Calculated properties

Q: What does HSE06 hybrid DFT give for PaHf₂Se₆ (space group #12)?
A: The calculated E_g (direct) is 0.90 eV.

Task: estimate the HSE06 hybrid DFT result for CaBiInCl₆ (space group #163).
Answer: calculated E_g (direct) 3.73 eV, calculated SOC-corrected band gap 2.56 eV and calculated minimum direct band gap with spin-orbit coupling 2.56 eV

Task: estimate the HSE06 hybrid DFT result for Ca3AlAs3 (space group Pnma).
Answer: calculated E_g (direct) 1.35 eV, ρ_calc 3.58 g/cm^3 and E_compound − E_competing phases -28 meV per atom

Q: What does HSE06 hybrid DFT give for Yb(OH)₂Cl (space group #62)?
A: The calculated E_g (direct) is 4.03 eV.

Q: What does r2SCAN+U give for WMo2O6 (space group P42/mnm)?
A: The calculated E_g (direct) is 1.74 eV and the calculated SOC-corrected band gap is 1.48 eV.

Q: What does r2SCAN meta-GGA give for Ag₃BiO₃ (space group #80)?
A: The calculated E_g (direct) is 1.90 eV and the calculated SOC-corrected band gap is 1.79 eV.

Task: estimate the PBE0 result for RbSeO2F (space group Pnma).
Answer: calculated E_g (direct) 5.99 eV, ρ_calc 3.49 g/cm^3 and E_compound − E_competing phases 11 meV per atom

Task: estimate the HSE06 hybrid DFT result for NaCuMnSe₂ (space group #156).
Answer: calculated E_g (direct) 1.77 eV

Task: estimate the HSE06 hybrid DFT result for BiInWO6 (space group P-31c).
Answer: calculated E_g (direct) 2.65 eV, calculated SOC-corrected band gap 2.25 eV and calculated minimum direct band gap with spin-orbit coupling 2.53 eV

Q: What does HSE06 hybrid DFT give for W₃Se₅S₅ (space group #4)?
A: The calculated E_g (direct) is 1.61 eV.

Q: What does HSE06 hybrid DFT give for barium diselenide (BaSe₂) (space group #139)?
A: The calculated E_g (direct) is 2.07 eV and the calculated SOC-corrected band gap is 1.88 eV.

Task: estimate the r2SCANh result for CaMg₂Sb₂ (space group #164).
Answer: calculated E_g (direct) 2.42 eV, calculated SOC-corrected band gap 1.41 eV, ρ_calc 3.89 g/cm^3 and E_compound − E_competing phases -100 meV per atom
Experimentally, CaMg2Sb2 (P-3m1) has a density of 3.95 g/cm³ (Al2CaSi2 type, direct density measurement).

Q: What does r2SCAN+rVV10 give for RbLuBeSe₃ (space group #63)?
A: The calculated E_g (direct) is 2.58 eV.

Q: What does HSE06 hybrid DFT give for Cd₃AsI₂Cl (space group #6)?
A: The calculated E_g (direct) is 1.72 eV, the calculated SOC-corrected band gap is 1.68 eV and the calculated minimum direct band gap with spin-orbit coupling is 1.68 eV.

Q: What does r2SCAN+rVV10 give for In₂Sb₂Te₅ (space group #166)?
A: The calculated E_g (direct) is 0.48 eV.

Task: estimate the HSE06 hybrid DFT result for BaCu₂P₂Se₆ (space group #2).
Answer: calculated E_g (direct) 2.18 eV and calculated SOC-corrected band gap 1.99 eV

Task: estimate the GLLB-SC result for rhombohedral cesium germanium chloride (space group #160) (geometry optimized at the r²SCAN+rVV10 level).
Answer: calculated E_g (direct) 2.82 eV

Q: What does HSE06 hybrid DFT give for CdZnO2 (space group I-42d)?
A: The calculated E_g (direct) is 1.45 eV and the calculated SOC-corrected band gap is 1.44 eV.

Q: What does HSE06 hybrid DFT give for RbV₂O₆H (space group #15)?
A: The calculated E_g (direct) is 4.80 eV and the calculated SOC-corrected band gap is 4.76 eV.

Q: What does HSE06 hybrid DFT give for Fe₂PuCl₈ (space group #12)?
A: The calculated E_g (direct) is 0.66 eV.

Task: estimate the HSE06 hybrid DFT result for Ba₅Fe₄S₁₁ (space group #31).
Answer: calculated E_g (direct) 2.05 eV

Task: estimate the r2SCAN meta-GGA result for RbNaMg₃O₄ (space group #8).
Answer: calculated E_g (direct) 3.30 eV

Task: estimate the r2SCAN+rVV10 result for Ca₂SeCl₂ (space group #166).
Answer: calculated E_g (direct) 4.30 eV

Task: estimate the HSE06 hybrid DFT result for LiBaNpSe₃ (space group #63).
Answer: calculated E_g (direct) 1.42 eV